DFT results

* CsPb7 (R-3m, No. 166): r2SCAN meta-GGA theoretical density 8.80 g cm⁻³, ΔE vs. competing phases 69 meV per atom, energy of cohesion 2.62 eV/atom, density of states at the Fermi energy 0.51 per eV per atom
* BiSbO3 (Pna2_1, No. 33): DFT (PBEsol) theoretical density 7.34 g cm⁻³
* Ir2Zn3Sn (Cmcm, No. 63): r2SCAN meta-GGA theoretical density 10.91 g cm⁻³, energy of cohesion 3.84 eV/atom, density of states at the Fermi energy 0.34 per eV per atom
* phosphoryl trifluoride (Pnma, No. 62): r2SCAN+D4 theoretical density 2.22 g cm⁻³, ΔE vs. competing phases 30 meV per atom [measured: POF3 (phase not stated): density 1.7 g/cm³ (at the melting point)]
* HfAl (Pm-3m, No. 221): r2SCAN meta-GGA theoretical density 9.19 g cm⁻³, energy of cohesion 5.21 eV/atom, density of states at the Fermi energy 0.84 per eV per atom [measured: HfAl (Bf type, Cmcm): density 8.97 g/cm³ (powder, directly measured density)]
* Mg2VNi3Sb3 (Imm2, No. 44): DFT (PBE) theoretical density 6.59 g cm⁻³, ΔE vs. competing phases -22 meV per atom, energy of cohesion 3.79 eV/atom
* TiHg (P4/mmm, No. 123), non-spin-polarized: r2SCAN meta-GGA theoretical density 11.27 g cm⁻³, energy of cohesion 2.63 eV/atom, density of states at the Fermi energy 1.15 per eV per atom
* LiZnAl6 (Fm-3m): DFT (PBEsol) theoretical density 3.05 g cm⁻³, density of states at the Fermi energy 0.40 per eV per atom
* Th4Si3 (I-43d): r2SCAN meta-GGA theoretical density 9.13 g cm⁻³, ΔE vs. competing phases 42 meV per atom, energy of cohesion 6.05 eV/atom, density of states at the Fermi energy 0.70 per eV per atom
* RbPb(CO3)F (P-6m2, No. 187): r2SCAN meta-GGA theoretical density 5.13 g cm⁻³, ΔE vs. competing phases -34 meV per atom, energy of cohesion 4.87 eV/atom
* CaRhIn (Pnma): DFT (PBE) theoretical density 6.39 g cm⁻³, ΔE vs. competing phases -44 meV per atom, energy of cohesion 3.85 eV/atom, density of states at the Fermi energy 0.53 per eV per atom
* Li2TiVO4 (I-4m2, No. 119): r2SCAN meta-GGA theoretical density 4.28 g cm⁻³, energy of cohesion 5.72 eV/atom, density of states at the Fermi energy 0.16 per eV per atom
* Cs3CuAu2Sb2 (C2/m, No. 12): r2SCAN meta-GGA theoretical density 6.23 g cm⁻³, ΔE vs. competing phases 38 meV per atom, energy of cohesion 2.73 eV/atom
* Mn2V3O8 (P6_3mc, No. 186): r2SCAN+U theoretical density 4.52 g cm⁻³, ΔE vs. competing phases 50 meV per atom
* CuFeO(PO4) (C2/c, No. 15): r2SCAN meta-GGA theoretical density 4.35 g cm⁻³, ΔE vs. competing phases 34 meV per atom, energy of cohesion 5.03 eV/atom
* Y2Ru2BeB3 (Pc, No. 7): r2SCAN meta-GGA theoretical density 6.79 g cm⁻³, energy of cohesion 5.95 eV/atom, density of states at the Fermi energy 0.62 per eV per atom
* TmOBr (P4/mmm, No. 123): r2SCAN meta-GGA theoretical density 6.63 g cm⁻³, ΔE vs. competing phases 526 meV per atom
* CsRbI3 (Cmmm, No. 65): r2SCAN+rVV10 theoretical density 3.74 g cm⁻³, energy of cohesion 2.52 eV/atom, density of states at the Fermi energy 0.086 per eV per atom
* HgBe3Te4 (I-42m): r2SCAN meta-GGA theoretical density 6.04 g cm⁻³, ΔE vs. competing phases 35 meV per atom, energy of cohesion 2.98 eV/atom
* MgBe2O3 (Pca21): r2SCAN meta-GGA theoretical density 3.10 g cm⁻³, ΔE vs. competing phases 70 meV per atom, energy of cohesion 5.88 eV/atom
* Rb3BiO4 (P-42_1c, No. 114): DFT (PBE) theoretical density 4.55 g cm⁻³, ΔE vs. competing phases 31 meV per atom, energy of cohesion 3.39 eV/atom
* Y2O2BrCl (R3m): r2SCAN meta-GGA theoretical density 4.35 g cm⁻³, ΔE vs. competing phases 8 meV per atom
* TbAuGe (P6_3mc, No. 186): r2SCAN meta-GGA theoretical density 11.32 g cm⁻³, ΔE vs. competing phases -100 meV per atom, density of states at the Fermi energy 0.13 per eV per atom
* SbNH2Cl8 (C2): r2SCAN+D4 theoretical density 2.56 g cm⁻³, ΔE vs. competing phases 131 meV per atom
* Pd4SbTe7 (R3, No. 146): vdW-DF-cx theoretical density 8.37 g cm⁻³, ΔE vs. competing phases 27 meV per atom, density of states at the Fermi energy 0.52 per eV per atom
* CaCuN (P4_2/mmc, No. 131): DFT (PBE) theoretical density 4.20 g cm⁻³, ΔE vs. competing phases -50 meV per atom, energy of cohesion 4.10 eV/atom
* Na2LuBiS4 (R-3m, No. 166): r2SCAN+rVV10 theoretical density 5.19 g cm⁻³, ΔE vs. competing phases 6 meV per atom, energy of cohesion 4.20 eV/atom
* Sr2FeInO5 (Ima2): BEEF-vdW theoretical density 5.13 g cm⁻³
* CrO(OH) (P212121): r2SCAN+U+rVV10 theoretical density 4.58 g cm⁻³ [measured: CrO(OH) (bracewellite, Pnma): density 4.47 g/cm³ (single crystal)]
* BaMg2 (Fd-3m): r2SCAN+rVV10 theoretical density 3.04 g cm⁻³, energy of cohesion 2.04 eV/atom, density of states at the Fermi energy 1.249 per eV per atom
* MgCoN (P-6m2, No. 187): r2SCAN meta-GGA theoretical density 3.89 g cm⁻³, ΔE vs. competing phases 177 meV per atom, energy of cohesion 4.08 eV/atom
* La3TlAs (Cmcm, No. 63): r2SCAN meta-GGA theoretical density 6.73 g cm⁻³, ΔE vs. competing phases 54 meV per atom, energy of cohesion 4.29 eV/atom, density of states at the Fermi energy 0.76 per eV per atom